| Crystal | Space group | Theory | Remark | Result |
|---|---|---|---|---|
| NiPt<sub>6</sub>Ru | No. 123 | PET-OMat-S (machine-learned potential) | - | cell volume V 118.5 Å³; number of atoms in the cell 8; volume per atom 14.81 Å³ |
| B<sub>4</sub>CuIr<sub>4</sub>Pd<sub>2</sub>Zn | No. 1 | DFT-PBE | - | cell volume V (12 atoms) 149.1 Å³ |
| ordered In<sub>0.75</sub>Al<sub>0.25</sub>Sb | No. 115 | DFT-PBE | - | unit cell volume 276.7 Å³; number of atoms in the cell 8 |
| Nb<sub>2</sub>Ta<sub>5</sub> | No. 139 | MACE-MPA-0 (machine-learned potential) | - | volume of the unit cell 256.4 Å³; number of formula units Z 2; volume per atom 18.31 Å³ |
| GaO<sub>3</sub>Sc | No. 148 | DFT-PBEsol | - | unit-cell volume (hexagonal axes) 319.3 Å³; number of formula units Z 6 |
| Ga<sub>2</sub>Np | No. 191 | DFT-r2SCAN | - | cell volume V (3 atoms) 65.31 Å³; volume per atom 21.77 Å³ |
| B<sub>4</sub>F<sub>2</sub>H<sub>5</sub>NaO<sub>8</sub> | No. 2 | DFT-r2SCAN | - | volume of the conventional unit cell (40 atoms) 399.6 Å³; volume per atom 9.990 Å³ |
| SrMg2I6 | C2/m | HSE06+D3 | - | volume of the unit cell 712.2 Å³; number of atoms in the cell 18 |
| Mn<sub>3</sub>Si | No. 225 | DFT-r2SCAN | doubtful: the run may have ended in a false, metastable or unconverged electronic or spin state | unit cell volume (Z = 4) 172.8 Å³ |
| Ba<sub>2</sub>CdH<sub>6</sub> | No. 225 | DFT-HSE06 | - | cell volume (Z = 4) 544.7 Å³ |
| Sc3Hf4N8 | C2/m | r²SCAN+rVV10 | - | volume of the unit cell (30 atoms) 361.2 Å³; volume per atom 12.04 Å³ |
| Mg<sub>4</sub>Pd<sub>3</sub> | No. 148 | DFT-r2SCAN | - | unit cell volume (hexagonal axes, 42 atoms) 686.7 Å³ |
| ordered SnPtS<sub>3.5</sub>Se<sub>0.5</sub> | No. 8 | PET-OMat-S+D3(BJ) (machine-learned potential) | - | volume of the unit cell 501.1 Å³; number of atoms in the cell 24 |
| D022 Al<sub>3</sub>Ti | No. 139 | DFT-PBEsol | - | cell volume (Z = 2) 124.6 Å³ |
| AlNbO<sub>4</sub> | No. 115 | MACE-MPA-0 (machine-learned potential) | - | cell volume V (6 atoms) 61.34 Å³ |
| B<sub>2</sub>Ni<sub>2</sub>Y | No. 139 | DFT-r2SCAN | - | volume of the unit cell 117.5 Å³; number of atoms in the cell 10; volume per atom 11.75 Å³ |